Calculated properties

| Compound | Space group | Theory | Remark | Result |
|---|---|---|---|---|
| Hf2SiAsTe2 | P-4m2 | r2SCAN+D3(BJ) | - | volume of the conventional unit cell 136.3 Å³; number of atoms in the cell 6 |
| TaNi2Te2 | P-3m1 | r2SCAN | - | volume of the conventional unit cell 108.0 Å³; number of atoms in the cell 5 |
| Y2ZnGa | Amm2 | PBEsol | - | volume of the conventional unit cell (Z = 2) 181.8 Å³; volume per atom 22.73 Å³ |
| CsCuO | I4/mmm | PBE | - | volume of the conventional unit cell 613.9 Å³; number of formula units Z 8 |
| MgCdPu2O8 | Cmmm | r2SCAN | - | volume of the conventional unit cell (24 atoms) 313.9 Å³; volume per atom 13.08 Å³ |
| MgBeSi2P4 | I-4 | r2SCAN | - | volume of the conventional unit cell (16 atoms) 300.2 Å³ |
| InTlSe2 | I4/mcm | PET-OMAD-S (machine-learned potential) | - | volume of the conventional unit cell 415.9 Å³; number of atoms in the cell 16 |
| LaZnSi | P63/mmc | SevenNet-l3i5 (machine-learned potential) | - | volume of the conventional unit cell 136.0 Å³; number of formula units Z 2 |
| rock-salt CrN | Fm-3m | LDA | not the ground state | volume of the conventional unit cell (8 atoms) 63.66 Å³ |
| TiCuAl6 | Fm-3m | PBEsol | - | volume of the conventional unit cell (Z = 4) 483.1 Å³ |
| W4S5Se3 | P3m1 | GFN1-xTB (tight binding) | - | volume of the conventional unit cell 211.7 Å³; number of formula units Z 1; volume per atom 17.64 Å³ |
| NbRh7 | Fm-3m | PBEsol | - | volume of the conventional unit cell (Z = 4) 443.9 Å³ |
| rock-salt ZrN | - | optB88-vdW | - | volume of the conventional unit cell 98.19 Å³; number of atoms in the cell 8 |
| SnP | P-3m1 | PBE | - | volume of the conventional unit cell 104.5 Å³; number of formula units Z 2; volume per atom 26.12 Å³ |
| CuPbAs | P-6m2 | r2SCAN | - | volume of the conventional unit cell 64.92 Å³; number of atoms in the cell 3 |
| Pd3AuInSn | P3m1 | N12 | - | volume of the conventional unit cell 101.5 Å³; number of atoms in the cell 6; volume per atom 16.92 Å³ |
| CeSi | Pnma | r2SCAN | - | volume of the conventional unit cell (8 atoms) 195.5 Å³ |
| CuAu4 | R-3m | r2SCAN | - | volume of the conventional unit cell (hexagonal axes) 247.3 Å³; number of atoms in the cell 15 |
| PdMoTe4 | P-3m1 | rev-vdW-DF2 | - | volume of the conventional unit cell (6 atoms) 151.9 Å³; volume per atom 25.32 Å³ |
| InSc3O6 | R3 | PBEsol | - | volume of the conventional unit cell (hexagonal axes) 354.1 Å³; number of atoms in the cell 30 |
| Pb3Hf2S7 | I4/mmm | r2SCAN | - | volume of the conventional unit cell 594.7 Å³; number of formula units Z 2 |
| GeC | R-3m | PBE | - | volume of the conventional unit cell (hexagonal axes, Z = 6) 151.3 Å³; volume per atom 12.61 Å³ |
| TlScTe2 | P6_3/mmc | r2SCAN | - | volume of the conventional unit cell 258.2 Å³; number of atoms in the cell 8 |
| Mg2CrNb2O8 | C2/c | r2SCANh | - | volume of the conventional unit cell 580.3 Å³; number of atoms in the cell 52; volume per atom 11.16 Å³ |
| Hf2Ni9Ge | P4/mmm | PBEsol | - | volume of the conventional unit cell 143.4 Å³; number of formula units Z 1; volume per atom 11.95 Å³ |
| ordered PbTe0.25Se0.75 | C2/m | MACE-MPA-0 (machine-learned potential) | - | volume of the conventional unit cell (16 atoms) 503.4 Å³ |
| TaMo2Te4Se2 | R3m | r2SCAN+rVV10 | - | volume of the conventional unit cell (hexagonal axes, Z = 3) 660.4 Å³; volume per atom 24.46 Å³ |
| Fe3Ni3B2 | P21 | PBE | - | volume of the conventional unit cell (Z = 2) 154.1 Å³ |
| TiGeO4 | P-4m2 | PBE | - | volume of the conventional unit cell (6 atoms) 61.45 Å³; volume per atom 10.24 Å³ |
| Hf3Ti2NbCoSb2 | Amm2 | LDA | - | volume of the conventional unit cell (18 atoms) 326.6 Å³ |
| CaPb2Te3 | I4/mmm | optB88-vdW | - | volume of the conventional unit cell (Z = 2) 411.0 Å³ |
| AgCu3Ni2Sn2 | Amm2 | PBE | - | volume of the conventional unit cell (Z = 2) 236.4 Å³; volume per atom 14.77 Å³ |